Sr4SnTe5 in I4; r2SCAN+rVV10; 50 K vibrational entropy: 87 J/(mol K); 100 K vibrational entropy: 213 J/(mol K); 200 K vibrational entropy: 372 J/(mol K); 298 K vibrational entropy: 468 J/(mol K); 600 K vibrational entropy: 641 J/(mol K); 1000 K vibrational entropy: 768 J/(mol K)